{"formula": "HfTi5C6", "sg": "C2/m", "xc": "r²SCAN", "permittivity at 633 nm (ε1)": 6.1, "permittivity at 633 nm (ε2)": 17}
{"formula": "Pt14PdGe", "sg": "Cmmm, #65", "xc": "r²SCAN", "permittivity at 633 nm (ε1)": -20, "permittivity at 633 nm (ε2)": 19}
{"formula": "Sm9Sb5O5", "sg": "P4/n, #85", "xc": "r²SCAN", "permittivity at 633 nm (ε1)": 12, "permittivity at 633 nm (ε2)": 5.5}
{"formula": "GaIr5Ti4", "sg": "P4/mmm, #123", "xc": "r²SCAN", "permittivity at 633 nm (ε1)": 16, "permittivity at 633 nm (ε2)": 25}
{"formula": "GaPt2La", "sg": "Pnma, #62", "xc": "r²SCAN", "permittivity at 633 nm (ε1)": -0.58, "permittivity at 633 nm (ε2)": 23}
{"formula": "Au7Pd2Mg2", "sg": "Immm, #71", "xc": "r²SCAN", "permittivity at 633 nm (ε1)": -7.5, "permittivity at 633 nm (ε2)": 15}
{"formula": "GaRh5Ti4", "sg": "P4/mmm, #123", "xc": "r²SCAN", "permittivity at 633 nm (ε1)": 7.4, "permittivity at 633 nm (ε2)": 13}
{"formula": "CuMgCa5", "sg": "P4/mmm, #123", "xc": "r²SCAN", "permittivity at 633 nm (ε1)": -11, "permittivity at 633 nm (ε2)": 6.3}
{"formula": "In17Ca2", "sg": "R-3m, #166", "xc": "r²SCAN", "permittivity at 633 nm (ε1)": -29, "permittivity at 633 nm (ε2)": 21}
{"formula": "Sc2AsS", "sg": "P6_3/mmc, #194", "xc": "r²SCAN", "permittivity at 633 nm (ε1)": 4.5, "permittivity at 633 nm (ε2)": 6.2}
{"formula": "Bi4YLa3", "sg": "Cmmm, #65", "xc": "r²SCAN+rVV10", "permittivity at 633 nm (ε1)": 10, "permittivity at 633 nm (ε2)": 11}
{"formula": "Sn2Pd6As", "sg": "P-62m, #189", "xc": "r²SCAN", "permittivity at 633 nm (ε1)": -6.4, "permittivity at 633 nm (ε2)": 24}
{"formula": "AuZr4C2", "sg": "Cmcm, #63", "xc": "r²SCAN", "permittivity at 633 nm (ε1)": 0.93, "permittivity at 633 nm (ε2)": 11}
{"formula": "ordered La3PTe0.5Se1.5", "sg": "C2/m, #12", "xc": "r²SCAN+rVV10", "permittivity at 633 nm (ε1)": 2.5, "permittivity at 633 nm (ε2)": 1.4}
{"formula": "Ba2Rh4Si5", "sg": "Cmcm", "xc": "r²SCAN", "permittivity at 633 nm (ε1)": 7.5, "permittivity at 633 nm (ε2)": 20}
{"formula": "Fe3Al", "sg": "Fm-3m", "xc": "r²SCAN", "permittivity at 633 nm (ε1)": -2.9, "permittivity at 633 nm (ε2)": 20}